Computed values

SrIn4Ge2 (space group Cmmm); r²SCAN; reflectance (450 nm): 69 %; reflectance (550 nm): 72 %; reflectance (633 nm): 72 %; reflectance (650 nm): 71 %
ZnHfN2 (space group P3m1, #156), temp. 300 K; r²SCAN; lattice thermal conductivity (a): 9.5 W/(m K); lattice thermal conductivity (b): 9.5 W/(m K); lattice thermal conductivity (c): 7.0 W/(m K)
RbPa2S5 (space group Immm); r2SCAN+rVV10; sizes of spin moments (with spin-orbit coupling, Pa): 0.40 μB; net spin moment (with spin-orbit coupling): 0.91 μB per formula unit
α-PbO2-type tin dioxide (space group Pbcn, #60), holes; r2SCAN + SOC; Seebeck coefficient at 300 K (doping 1e+18 per cm³): 811 μV/K; Seebeck coefficient at 300 K (doping 1e+19 per cm³): 612 μV/K; Seebeck coefficient at 300 K (doping 1e+20 per cm³): 416 μV/K; Seebeck coefficient at 300 K (doping 1e+21 per cm³): 236 μV/K
Ce3Pd20Ge6 (space group Fm-3m); r²SCAN; states at the Fermi level per eV per atom of its element (Ce 5d): 0.40; states at the Fermi level per eV per atom of its element (Ce 4f): 1.57; states at the Fermi level per eV per atom of its element (Pd 4d): 0.19; states at the Fermi level per eV per atom of its element (Ge 4s): 0.026; states at the Fermi level per eV per atom of its element (Ge 4p): 0.39
HfZr4NbN6 (space group P3m1, #156); HSEsol; density of states within about 0.4 eV of the Fermi level: 0.286 states/eV per atom
CuAuIn (space group Imma, #74); BLYP; formation energy: -0.02 eV per atom
ZrTiCN (space group R3m, #160); r²SCAN; states at the Fermi level per eV per atom of its element (Zr 4d): 0.33; states at the Fermi level per eV per atom of its element (Ti 3d): 0.61; states at the Fermi level per eV per atom of its element (C 2p): 0.11; states at the Fermi level per eV per atom of its element (N 2p): 0.12
baddeleyite (zirconium dioxide), Mg-Si pair (Mg(Zr)–Si(Zr)); HSE; binding energy (positive if they attract) (Fermi level at mid-gap): 0.57 eV
Mn4SnO8 (space group C2/m); r2SCAN+U; bulk over shear modulus: 1.44; longitudinal sound speed: 5.45 km/s; transverse sound speed: 3.27 km/s; mean sound speed: 3.62 km/s; Debye temperature: 468 K; minimum lattice thermal conductivity: 1.3 W/(m K)
Hf2Ir5Sn (space group Pbam, #55); r²SCAN; formation energy: -0.83 eV per atom
LiCu3TiSe4 (space group P-43m); PET-MAD-S 1.6 (machine-learned potential); lowest optical phonon at the zone centre (negative if imaginary): 69.27 cm⁻¹
Ca2Ir4Ga3Ge (space group P-4m2, #115); r²SCAN; field gradient Vzz (Ca): 0.10 ×10²¹ V/m²; field gradient's asymmetry (Ca): 0.68; quadrupole coupling size (Ca): 0.100 MHz; highest NQR line (Ca): 0.020 MHz; field gradient Vzz (Ge): -1.89 ×10²¹ V/m²; field gradient's asymmetry (Ge): 0.00
gallium vanadate (space group Pnc2, #30); r²SCAN; largest Pockels coefficient: 13.8 pm/V; largest n3r: 207 pm/V; largest n3r over the permittivity along the field: 9.39 pm/V
SnNb3O6 (space group P63/mcm); r²SCAN (remark: has imaginary modes); most imaginary phonon frequency: -50 cm-1
V2Pd8In (space group C2/m, #12); r²SCAN; plasma frequency: 2.20 eV; rms Fermi velocity: 1.95 ×10⁵ m/s; resistivity times mean free path: 22.0 ×10⁻¹⁶ Ω m²; lowest plasma frequency: 2.05 eV; highest plasma frequency: 2.33 eV; resistivity times mean free path along best axis: 19.1 ×10⁻¹⁶ Ω m²